When VNbCa₂O₆ (space group P2₁/c) is calculated with r2SCAN+U, the minimum niobium–oxygen bond distance d_min is 1.97 angstrom, the minimum vanadium–oxygen bond distance d_min is 1.98 angstrom and the minimum calcium–oxygen bond distance d_min is 2.35 angstrom.
We ran DFT (r2SCAN) on YbRhAl (space group Pnma) and found that its minimum rhodium–aluminum bond distance d_min is 2.56 angstrom and its minimum ytterbium–rhodium bond distance d_min is 2.91 angstrom.
When YCe₅S₆ (space group C2/m) is calculated with DFT (r2SCAN), the minimum yttrium–sulfur bond distance d_min is 2.80 angstrom and the minimum cerium–sulfur bond distance d_min is 2.88 angstrom.
We ran DFT (r2SCAN) on IrLa₂Ge₃ (space group Fmmm) and found that its minimum iridium–germanium bond distance d_min is 2.44 angstrom, its minimum lanthanum–iridium bond distance d_min is 3.23 angstrom and its minimum lanthanum–germanium bond distance d_min is 3.27 angstrom.
We ran r2SCAN+rVV10 on SnBaSb (space group P4/nmm) and found that its minimum tin–antimony bond distance d_min is 2.74 angstrom and its minimum barium–antimony bond distance d_min is 3.45 angstrom.
When HfSc₂Cs₂S₆ (space group C2/m) is calculated with r2SCAN+rVV10, the minimum hafnium–sulfur bond distance d_min is 2.55 angstrom, the minimum scandium–sulfur bond distance d_min is 2.59 angstrom and the minimum cesium–sulfur bond distance d_min is 3.42 angstrom.
We ran r2SCAN+rVV10 on SnCuOS (space group P4/nmm) and found that its minimum tin–oxygen bond distance d_min is 2.16 angstrom and its minimum copper–sulfur bond distance d_min is 2.30 angstrom.
We ran DFT (r2SCAN) on RuLa₂PN (space group P4/nmm) and found that its minimum lanthanum–nitrogen bond distance d_min is 2.33 angstrom and its minimum ruthenium–phosphorus bond distance d_min is 2.34 angstrom.
We ran r2SCAN+rVV10 on Dy₄BIBr₄ (space group C2/m) and found that its minimum dysprosium–boron bond distance d_min is 2.48 angstrom, its minimum dysprosium–bromine bond distance d_min is 2.86 angstrom and its minimum dysprosium–iodine bond distance d_min is 3.19 angstrom.
We ran r2SCAN+U on Cs3NpF6 (space group C2/m) and found that its minimum neptunium–fluorine bond distance d_min is 2.32 angstrom and its minimum cesium–fluorine bond distance d_min is 2.91 angstrom.
When C16H16N2 (space group P21/c) is calculated with r2SCAN+rVV10, the minimum carbon–hydrogen bond distance d_min is 1.08 angstrom, the minimum carbon–nitrogen bond distance d_min is 1.29 angstrom and the nearest-neighbour C–C distance is 1.38 angstrom.
When ZnCu₂MgSr₂ (space group Ibam) is calculated with DFT (r2SCAN), the minimum copper–zinc bond distance d_min is 2.57 angstrom, the minimum magnesium–copper bond distance d_min is 2.69 angstrom and the minimum strontium–copper bond distance d_min is 3.12 angstrom.
We ran r2SCAN+rVV10 on La₄SbPSe₂ (space group P2/m) and found that its minimum lanthanum–phosphorus bond distance d_min is 3.02 angstrom, its minimum lanthanum–selenium bond distance d_min is 3.05 angstrom and its minimum lanthanum–antimony bond distance d_min is 3.14 angstrom.
We ran DFT (r2SCAN) on Mo₃Cu₂Se₄ (space group P1̄) and found that its minimum copper–selenium bond distance d_min is 2.35 angstrom and its minimum molybdenum–selenium bond distance d_min is 2.56 angstrom.
When RhPdBa₂O₆ (space group C2/m) is calculated with DFT (r2SCAN), the minimum rhodium–oxygen bond distance d_min is 1.97 angstrom, the minimum palladium–oxygen bond distance d_min is 2.02 angstrom and the minimum barium–oxygen bond distance d_min is 2.62 angstrom.
When GaIr₃V₂ (space group P4/mmm) is calculated with DFT (r2SCAN), the minimum vanadium–iridium bond distance d_min is 2.63 angstrom and the minimum iridium–gallium bond distance d_min is 2.65 angstrom.
When Hf2PbC (space group P63/mmc) is calculated with DFT (r2SCAN), the minimum hafnium–carbon bond distance d_min is 2.28 angstrom and the minimum hafnium–lead bond distance d_min is 3.14 angstrom.
We ran r2SCAN+rVV10 on PbTl₂CsCl₅ (space group Immm) and found that its minimum lead–chlorine bond distance d_min is 2.73 angstrom, its minimum thallium–chlorine bond distance d_min is 3.01 angstrom and its minimum cesium–chlorine bond distance d_min is 3.78 angstrom.
We ran r2SCAN+U+rVV10 on VRbBr₃ (space group P6₃cm) and found that its minimum vanadium–bromine bond distance d_min is 2.63 angstrom and its minimum rubidium–bromine bond distance d_min is 3.58 angstrom.
When Ga₂ZnAu₆ (space group C2/m) is calculated with DFT (r2SCAN), the minimum gold–gallium bond distance d_min is 2.62 angstrom and the minimum gold–zinc bond distance d_min is 2.70 angstrom.
We ran DFT (r2SCAN) on ZrAuInGa (space group Pmmm) and found that its minimum gold–indium bond distance d_min is 2.92 angstrom and its minimum zirconium–gallium bond distance d_min is 2.92 angstrom.
When orthorhombic trithallium lead pentabromide is calculated with r2SCAN+rVV10, the minimum lead–bromine bond distance d_min is 2.93 angstrom and the minimum thallium–bromine bond distance d_min is 3.19 angstrom.
We ran DFT (r2SCAN) on PdNi₄Hf (space group F4̄3m) and found that its nearest-neighbour Ni–Ni distance is 2.36 angstrom, its minimum hafnium–nickel bond distance d_min is 2.78 angstrom and its minimum nickel–palladium bond distance d_min is 2.78 angstrom.
When AuPt₂RhMg₄ (space group R3̄m) is calculated with DFT (r2SCAN), the minimum magnesium–platinum bond distance d_min is 2.67 angstrom, the minimum magnesium–rhodium bond distance d_min is 2.67 angstrom and the minimum magnesium–gold bond distance d_min is 2.75 angstrom.